Simulation summary

| Compound | Symmetry | Theory | Result |
|---|---|---|---|
| C14H4Br10 | P-1 | r2SCAN+D3(BJ) | unit-cell volume (Z = 1) 485.5 Å³; volume per atom 17.34 Å³ |
| GaLaPd2 | #62 | r2SCAN | unit-cell volume 317.6 Å³; number of atoms in the cell 16; volume per atom 19.85 Å³ |
| Co2FeNi | #139 | PET-OMat-S (machine-learned potential) | unit-cell volume 88.40 Å³; number of atoms in the cell 8 |
| Al8Nb | #139 | HISS+SOC | unit-cell volume 290.5 Å³; number of atoms in the cell 18 |
| BaMgS2 | Pmmn | MACE-MPA-0 (machine-learned potential) | unit-cell volume (Z = 2) 207.6 Å³ |
| In3GaSe6 | R3 | vdW-DF-cx | unit-cell volume (hexagonal axes) 760.1 Å³; number of formula units Z 3 |
| NbWSi4 | C2/m | r2SCAN | unit-cell volume (12 atoms) 167.9 Å³; volume per atom 13.99 Å³ |
| HgPbSe2 | #166 | PBE | unit-cell volume (hexagonal axes, 12 atoms) 324.2 Å³ |
| BiCa6In5 | #65 | r2SCAN | unit-cell volume 691.2 Å³; number of formula units Z 2 |
| Na3As-type Li3P | - | r2SCAN | unit-cell volume 117.0 Å³; number of formula units Z 2 |
| FeS | #194 | PBE+D2 | unit-cell volume 47.68 Å³; number of atoms in the cell 4 |
| CdPb3Se4Sn2Te2 | #5 | HSE12s | unit-cell volume (Z = 2) 708.1 Å³ |